First-principles data

Calculations on Mg2CrI6 (space group C2/m, monoclinic) with HSE06 hybrid DFT yield a sizes of the largest moments within atomic spheres (Cr) of 3.73 μB.

With HSE06 hybrid DFT, we obtain for K2NaThF8 (space group Pmmm) a sizes of the largest moments within atomic spheres (F) of 0.48 μB.